- TlCuHfSe3 in Cmcm: HSE06 + SOC σ_a/τ (undoped, 600 K) 0.00025 ×10¹⁸ per Ω m s, σ_a/τ (undoped, 900 K) 0.022 ×10¹⁸ per Ω m s, relaxation-time-normalized electrical conductivity of the undoped crystal parallel to the b axis at 600 K 7.5e-06 ×10¹⁸ per Ω m s, relaxation-time-normalized electrical conductivity of the undoped crystal parallel to the b axis at 900 K 0.00080 ×10¹⁸ per Ω m s, ratio of c-axis electrical conductivity to relaxation time at 600 K without doping 5.9e-05 ×10¹⁸ per Ω m s, ratio of c-axis electrical conductivity to relaxation time at 900 K without doping 0.0051 ×10¹⁸ per Ω m s
- Ta3S5 in P1: r²SCAN + SOC (remark: The undoped crystal's own electrons and holes change the coefficient by 10 μV/K or more up to 10²⁰ per cm³ at 300 K, up to 10²⁰ at 600 K and up to 10²⁰ at 900 K, and the second set's often at heavier doping and lower temperature too. Those values hang on the overlap, and on giving electrons and holes the same relaxation time. r2SCAN can close a real gap. HSE06 gives these bands no gap) undoped σ/τ along the least conducting axis at 300 K 3.8 ×10¹⁸ per Ω m s, undoped σ/τ along the least conducting axis at 600 K 5.7 ×10¹⁸ per Ω m s, undoped σ/τ along the least conducting axis at 900 K 7.4 ×10¹⁸ per Ω m s